Simulation summary

Q: What does r2SCAN meta-GGA give for SrCa2Au2 intermetallic (space group Cmc21)?
A: The 450 nm reflectance is 58 %, the 550 nm reflectance is 71 %, the 633 nm reflectance is 70 % and the 650 nm reflectance is 70 %.

Task: estimate the r²SCAN+rVV10 result for the sodium indium uranium selenide Na3InU3Se8 (space group R-3m).
Answer: plasma frequency 1.73 eV, vF,rms 3.40 ×10⁵ m/s, ρ0λ product 57.8 ×10⁻¹⁶ Ω m², ωp,min 0.34 eV, Drude plasma energy (maximum over directions) 2.11 eV and product of bulk resistivity and mean free path (ρ0λ) along the optimal axis 39.1 ×10⁻¹⁶ Ω m²

Q: What does r2SCAN meta-GGA give for AlB2N2P (space group I-4m2)?
A: The average electron effective mass is 0.35 m_0.

Task: estimate the r²SCAN+rVV10 result for the calcium gold antimonide Ca6AuSb2 (space group P-62m).
Answer: Im ε_inter at ħω = 3 eV 9.6 and Im ε_inter at ħω = 5 eV 4.9

Q: What does optB88-vdW give for Br2ILa (space group Cmc21) (+2% [100] uniaxial strain)?
A: The lowest optical-branch frequency at the BZ center (negative for an imaginary mode) is 48.54 1/cm.

Task: estimate the r2SCAN meta-GGA result for Zn3(PO4)2 (space group P-1).
Answer: energy offset between the first and second valence bands 0.35 eV

Task: estimate the r²SCAN+rVV10 result for Ba6S5Se (space group C2/m).
Answer: enthalpy of formation -2.4 eV per atom

Q: What does DD-PBE0 give for Cd2S2Se3Zn3 (space group Imm2) (-1.5% [010] uniaxial strain)?
A: The theoretical band gap is 2.1 eV.

Q: What does r²SCAN+D4+SOC give for the (110) face of BaOSZn (space group Pca21) (10.2 Å thick film) (remark: doubtful: it includes the strain energy of another functional's geometry)?
A: The surface energy is 0.6 J m⁻².

Q: What does HSE06 hybrid DFT give for the europium magnesium rhenium oxide Eu2MgReO6 (space group P21/c)?
A: The theoretical smallest direct band-gap energy Eg,dir is 0.12 eV.

Q: What does r2SCAN meta-GGA give for YSc2Se3 (space group Immm)?
A: The absorption cross section per particle volume (C_abs/V) for a small sphere immersed in water, 400 to 700 nm is 42 μm²/μm³ and the absorption cross section per particle volume (C_abs/V) for a small sphere immersed in water, 700 to 1350 nm is 9.5 μm²/μm³.

Task: estimate the r2SCAN meta-GGA result for the potassium sodium neptunium oxide KNaNpO3 (space group Pmma).
Answer: volumetric mass density 5.07 g/cm^3, E_hull (compound itself excluded from the hull) 233 meV atom⁻¹, energy of cohesion 4.87 eV per atom and total DOS at the Fermi energy 0.25 per eV per atom

Q: What does HSE06 + SOC give for p-type carriers in barium hafnium zirconium sulfide Ba2HfZrS6 (space group Fm-3m)?
A: The Seebeck coefficient S at T = 300 K and doping concentration 1e+18 cm⁻³ is 611 μV/K, the Seebeck coefficient S at T = 300 K and doping concentration 1e+19 cm⁻³ is 415 μV/K, the Seebeck coefficient S at T = 300 K and doping concentration 1e+20 cm⁻³ is 230 μV/K and the Seebeck coefficient S at T = 300 K and doping concentration 1e+21 cm⁻³ is 82 μV/K.

Q: What does r²SCAN+rVV10 shifted to the HSE06 gap give for PuTeCl (space group P21/m)?
A: The theoretical absorption threshold measured from the band-gap energy is 0.12 eV, the direct absorption edge (α = 10 μm⁻¹) is 2.18 eV, the direct contribution to the absorption coefficient at 589 nm is 6.8 per μm and the ideal solar cell efficiency for a 0.5 μm thick absorber with direct absorption only is 22.8 %.

Q: What does r²SCAN+rVV10 give for OSbSe (space group C2/m)?
A: The enthalpy of formation is -0.7 eV per atom.

Task: estimate the PBEsol+DMFT result for ZrNbB4 (space group Immm).
Answer: largest long-lived d-shell local moment in the paramagnetic state 0.059 μB, instantaneous d-shell moment (maximum over sites) 1.679 μB and quasiparticle mass enhancement 1.050